Calculated properties

Compound	Symmetry	Functional	Highest magnetic moment on any atom [μB]	μ0M [T]	Spin polarization ratio at the Fermi energy (absolute value) [%]	Energy of the lowest non-ferromagnetic order relative to the ferromagnetic state [meV per magnetic atom]
TiNiSb	F-43m	r2SCAN+rVV10	0.41	0.00	0.0	-7